Q: What does DFT-PBEsol give for Cr2ZrTi2CN4 (Imm2)?
A: The cell volume V (20 atoms) is 192.7 Å³.

Task: estimate the DFT-r2SCAN result for Y$_4$N$_2$Po$_3$ (C2/m, No. 12).
Answer: cell volume V 487.1 Å³ and number of formula units Z 2

Q: What does DFT-r2SCAN give for ScCoZn11 (C2/m)?
A: The cell volume V (Z = 2) is 373.1 Å³.

Task: estimate the GFN1-xTB (tight binding) result for In4PAs3 (Amm2).
Answer: cell volume V 442.5 Å³, number of formula units Z 2 and volume per atom 27.66 Å³

Task: estimate the DFT-PBEsol result for AuAg$_2$Ga (P$\bar{6}$m2, No. 187).
Answer: cell volume V (4 atoms) 66.29 Å³

Q: What does SevenNet-l3i5 (machine-learned potential) give for TiCu2 (Fd-3m)?
A: The cell volume V is 324.4 Å³ and the number of atoms in the cell is 24.

Task: estimate the DFT-PBEsol result for Mo4Rh2AlNi (P4/mmm).
Answer: cell volume V (8 atoms) 112.6 Å³

Q: What does DFT-r2SCAN give for AgAl (P-3m1)?
A: The cell volume V (4 atoms) is 66.18 Å³ and the volume per atom is 16.54 Å³.

Task: estimate the r2SCAN+rVV10 result for Zr$_2$InC MAX phase (P6$_3$/mmc, No. 194).
Answer: cell volume V (8 atoms) 145.9 Å³

Q: What does HSEsol give for CuAu-ordered InGaP$_2$?
A: The cell volume V is 89.44 Å³ and the number of formula units Z is 1.

Task: estimate the PET-OMat-S (machine-learned potential) result for FeRh2Al (P4/mmm).
Answer: cell volume V (4 atoms) 54.19 Å³

Task: estimate the r2SCAN+rVV10 result for Cu$_2$Te$_3$ (R$\bar{3}$m, No. 166).
Answer: cell volume V (hexagonal axes) 331.6 Å³, number of atoms in the cell 15 and volume per atom 22.11 Å³

Task: estimate the r2SCAN+SOC result for Sr$_2$MgAg (R3m, No. 160).
Answer: cell volume V (hexagonal axes) 466.3 Å³, number of atoms in the cell 12 and volume per atom 38.86 Å³

Q: What does DFT-r2SCAN give for BaCa$_6$O(PO$_4$)$_4$ (R$\bar{3}$m, No. 166)?
A: The cell volume V (hexagonal axes) is 1090 Å³ and the number of formula units Z is 3.

Q: What does DFT-PBE give for YIn$_3$N$_4$ (Cmmm, No. 65)?
A: The cell volume V (Z = 2) is 215.7 Å³.

Q: What does DFT-r2SCAN give for Al$_4$CO$_4$ (Cmc2$_1$, No. 36)?
A: The cell volume V (Z = 4) is 444.8 Å³.